Computed values

At the DFT (r2SCAN) level, the (100) surface of La5GaSe4 in I4/m (4.8 Å film) shows an electron work function of 2.62 eV.
According to DFT (r2SCAN), the (0 0 1) surface of Mg13Co in C2/m, #12 (terminated by Mg over 2 Mg) has an electron work function of 3.58 eV.